{"formula": "ZrS", "sg": "P4/nmm, tetragonal", "xc": "DFT-r2SCAN", "interband ε2 (3 eV)": 6.6, "interband ε2 (5 eV)": 5.0}
{"formula": "Cr5Te6", "sg": "P-31m, trigonal", "case": "(11-22) face", "xc": "DFT-r2SCAN", "surface energy [J/m²]": 0.42}